As_Si in X2 phase Y2SiO5 was studied in r²SCAN with HSE06 band edges, where its ZPL for capture of a valence-band hole (initial charge state -1) equals 3.63 eV, its E_rel (h⁺ capture at q = -1) equals 1.53 eV, its mean phonon energy Eph for capture of a hole by the -1 charge state equals 54 meV, its lower bound on the electron–phonon coupling strength (Huang–Rhys S) for hole capture at defect charge -1 equals 28.2, its crossing-point barrier for nonradiative multiphonon hole capture by the center in charge state -1 equals 0.72 eV and its luminescence peak if a centre of charge -1 captures a hole radiatively equals 2.10 eV.
Within r²SCAN+rVV10 with HSE06 band edges, Sb_Ga in Ga3AlSb4 (space group P-43m) (remark: further charges may be stable) is found to have a zero-phonon line for electron capture in charge state +2 of 0.74 eV, a Franck-Condon shift dFC for capture of an electron by a center of charge +2 of 0.09 eV, a mean phonon energy Eph for capture of an electron by the +2 charge state of 21 meV, a HR factor S, lower limit (e⁻ capture, charge state +2) of 4.3, a classical electron capture barrier for charge state +2 of 1.20 eV and a peak emission energy Eem for electron capture at charge +2 (if radiative) of 0.65 eV.